r2SCAN run on Ni7PtSi8 in P-1 finished: width of the hyperbolic range of photon energy = 0.00 eV, chroma C* = 4, lightness L* = 76, redness a* = -3, yellowness b* = 3, least plasma energy over polarisations = 4.04 eV